Calculated properties

Ag2CaCl6Hg (R3, no. 146) | r²SCAN+rVV10 | formation energy -1.33 eV/atom
NbIr3Al2 (P4/mmm) | r²SCAN | quadrupole coupling size (Al) 0.560 MHz | highest NQR line (Al) 0.168 MHz